First-principles data

[r2SCAN meta-GGA] RuInSn (space group P4/nmm): average QTAIM charge of Ru = -0.70 e, average QTAIM charge of In = 0.45 e, average QTAIM charge of Sn = 0.25 e
[r2SCAN+rVV10] AsBa2SbSn (space group P2_1/m, monoclinic): B/G = 4.36, longitudinal wave speed cL = 2.80 km/s, shear wave velocity = 1.17 km/s, average sound velocity = 1.32 km/s, TD = 117 K, lower limit of lattice thermal conductivity = 0.25 W/mK
[r2SCAN meta-GGA] Ag3GeSr (space group P4/nmm, tetragonal): electron occupation of the 4d subshell per silver atom = 9.8, barycentre of the filled part of the Ag 4d band referenced to the Fermi energy = -5.23 eV, electron occupation of the 4s subshell per germanium atom = 1.6, barycentre of the filled part of the Ge 4s band referenced to the Fermi energy = -8.86 eV, electron occupation of the 4p subshell per germanium atom = 3.7, barycentre of the filled part of the Ge 4p band referenced to the Fermi energy = -2.81 eV
[SCAN0] In2MgO6Sn (space group R3, rhombohedral), under uniaxial strain of -0.5% in the [1-100] direction: calculated energy gap = 4.54 eV
[r2SCAN meta-GGA] SrB2S4 (space group P21/c): root-mean-square displacement of Sr along one axis at 298 K = 0.118 Å, root-mean-square displacement of B along one axis at 298 K = 0.091 Å, root-mean-square displacement of S along one axis at 298 K = 0.095 Å
[r2SCAN meta-GGA] Cr4InSe8 (space group F-43m, cubic): unscreened plasma frequency = 0.88 eV, root-mean-square Fermi velocity = 0.99 ×10⁵ m/s, product of resistivity and mean free path = 67.9 ×10⁻¹⁶ Ω m², spin polarisation of the current = 100 %
[r2SCAN+U] BiFeO6Sr2 (space group P2_1/c, monoclinic): root-mean-square displacement of Sr along one axis at 0 K = 0.041 Å, root-mean-square displacement of Bi along one axis at 0 K = 0.026 Å, root-mean-square displacement of Fe along one axis at 0 K = 0.038 Å, root-mean-square displacement of O along one axis at 0 K = 0.061 Å
[r2SCAN+rVV10] NiSi2 (110) grown on BiTaO4 (010): minimum interfacial distance = 3.32 Å, interface dipole potential = 0.16 eV
[r2SCAN meta-GGA] gadolinium pyrogermanate (space group P1, triclinic) (remark: the magnetic order is undecided): maximum magnetic moment on an individual atom = 6.88 μB, spontaneous magnetization = 0.00 T, energy of the lowest non-ferromagnetic order relative to the ferromagnetic state = -1 meV per magnetic atom
[r2SCAN meta-GGA] Mg2Pd3Ag3 (space group Pmmm): electron occupation of the 4d subshell per palladium atom = 9.6, barycentre of the filled part of the Pd 4d band referenced to the Fermi energy = -2.51 eV, electron occupation of the 4d subshell per silver atom = 9.9, barycentre of the filled part of the Ag 4d band referenced to the Fermi energy = -4.86 eV
[r2SCAN+rVV10 with HSE06 band edges] NaAlF4 (010)/Fe2O3 (01-12) stack: valence band lineup (NaAlF4 measured from Fe2O3) = -3.65 eV, conduction band lineup (NaAlF4 measured from Fe2O3) = 2.20 eV
[DD-RSH-CAM] Bi2O4Sr (space group C2/m, monoclinic), O vacancy, 4i site at (0.33, 0, 0.58): FWHM at room temperature of the luminescence from hole capture by a centre of charge +1 = 0.78 eV
[r2SCAN and r2SCAN+rVV10] Au2BaS4Sn (space group C222_1, orthorhombic): refractive index na (E ∥ a) = 2.816, refractive index for light polarized along the b axis = 2.412, refractive index for polarisation parallel to the c-axis = 2.613
[TM] Al5As4InP2 (space group P3m1, trigonal), under uniaxial strain of -1% in the [1-100] direction: mh* (harmonic average over directions) = 0.314 m₀, uniaxial normal stress (compression negative) = -1.049 GPa
[r2SCAN meta-GGA] CaGaMgPt (space group C2/m, monoclinic): ε″ (interband, 0.5 eV) = 63, ε″ (interband, 0.75 eV) = 50, ε″ (interband, 1 eV) = 33, ε″ (interband, 1.25 eV) = 25, ε″ (interband, 1.5 eV) = 21, ε″ (interband, 2 eV) = 12
[r2SCAN and r2SCAN+rVV10] CaF12Sb2 (space group P-1, triclinic): static dielectric constant κ = 4.8
[r2SCAN meta-GGA] ScTe4Y2 (space group C2/m, monoclinic): photon-energy span of the optically clear window above the lowest-lying plasmon mode = 0.61 eV, hyperbolic bandwidth = 0.00 eV, CIELAB chroma C*ab = 6, L* = 61.7, CIELAB a* = -1, CIELAB b* = -6
[r2SCAN meta-GGA] Mg2O3Zn (space group Cc, monoclinic): electric field gradient (EFG) Vzz at zinc nuclei = 0.33 ×10²¹ V/m², ηQ(Zn) = 0.80, absolute value of eQV_zz/h at the zinc nucleus = 0.960 MHz, max. NQR freq. (Zn) = 0.262 MHz
[r2SCAN meta-GGA] HKO6PV (space group Pbca, orthorhombic): shear modulus G = 16.0 GPa, E = 41.1 GPa, Poisson's ratio σ = 0.28, density = 2.78 g/cm^3, bulk modulus under hydrostatic loading = 28.5 GPa, elastic anisotropy (universal index) = 0.80
[HSE06 hybrid DFT] C2Nb3Sn2Ti (space group P3m1, trigonal): N(E) within ~0.2 eV of EF = 0.352 states/eV per atom
[r2SCAN meta-GGA] tau-boride B6Co21V2: average volume of vanadium atoms by Bader partitioning = 9.5 Å3, average volume of cobalt atoms by Bader partitioning = 10.3 Å3, average volume of boron atoms by Bader partitioning = 7.3 Å3
[r2SCAN+SOC] barium acetylide (space group C2/c, monoclinic), holes: thermopower S with 1e+18 carriers/cm³ at room temperature = 748 μV/K, thermopower S with 1e+19 carriers/cm³ at room temperature = 549 μV/K, thermopower S with 1e+20 carriers/cm³ at room temperature = 351 μV/K, thermopower S with 1e+21 carriers/cm³ at room temperature = 161 μV/K
[r2SCAN meta-GGA] Ba2InZn (space group Fm-3m, cubic): C11 = 37.0 GPa, C12 = 17.3 GPa, C44 = 19.3 GPa
[r2SCAN meta-GGA] CoFe6Ir (space group Cmmm, orthorhombic): spontaneous magnetization = 2.32 T, spin polarization at the Fermi level = -16 %